First-principles data

TaN(101̄0) (P6̄2m)/monoclinic ScAl₃N₄(010) [wurtzite (11-20)] contact by r²SCAN+rVV10 with HSE06 band edges (remark: this method failed a lab check: a barrier's change between two metals on one substrate) → electron barrier height 1.80 eV, hole barrier height 3.24 eV
fluorite-type PtIn₂(111)/hexagonal BN(0001) contact by r²SCAN+rVV10 with HSE06 band edges (remark: this method failed a lab check: a barrier's change between two metals on one substrate) → electron barrier height 2.49 eV, hole barrier height 3.02 eV
RuAl deposited on Si(110) by r²SCAN with HSE06 band edges (remark: this method failed its lab check) → electron barrier height 0.72 eV, hole barrier height 0.40 eV
monolayer SnS on Sb(0001) by r²SCAN+rVV10 with HSE06 band edges (remark: this method failed a lab check: a barrier's change between two contacts, against spectra) → electron barrier height 1.091 eV, hole barrier height 1.047 eV
Rh₂Si deposited on SiGe(110) by r²SCAN with HSE06 band edges → electron barrier height 0.54 eV, hole barrier height 0.50 eV
TaAl₃ deposited on 4H-SiC(0001) by r²SCAN with HSE06 band edges (remark: this method failed its lab check) → electron barrier height 1.40 eV, hole barrier height 1.74 eV
ML SnS₂ supported on Td-WTe₂ by r²SCAN+rVV10 with HSE06 band edges (remark: this method failed a lab check: a barrier's change between two contacts, against spectra) → electron barrier height 0.26 eV, hole barrier height 2.203 eV
ML MoSSe (S side down) supported on Al(111) by r²SCAN+rVV10 with HSE06 band edges (remark: this method failed a lab check: a barrier's change between two contacts, against spectra) → electron barrier height 0.288 eV, hole barrier height 1.66 eV
cubic LaPb₃(100)/cubic MnS(100) contact by r²SCAN+rVV10 with HSE06 band edges (remark: this method failed a lab check: a barrier's change between two metals on one substrate) → electron barrier height 1.03 eV, hole barrier height 1.79 eV
Pd deposited on BeTe(110) by r²SCAN with HSE06 band edges (remark: this method failed a lab check: a barrier's change between two contacts on one III–V crystal; this method failed a lab check: a barrier's change between two nitrides or other such compounds on Si or Ge) → electron barrier height 1.90 eV, hole barrier height 0.508 eV
R-3m Bi(01-15) on P4mm PbTiO3(100) by r²SCAN+rVV10 with HSE06 band edges (remark: this method failed a lab check: a barrier's change between two metals on one substrate) → electron barrier height 0.815 eV, hole barrier height 2.04 eV
L21 Co₂FeAl(110)/orthorhombic PbZrO₃(001) contact by r²SCAN+rVV10 with HSE06 band edges (remark: this method failed a lab check: a barrier's change between two metals on one substrate) → electron barrier height 0.90 eV, hole barrier height 2.64 eV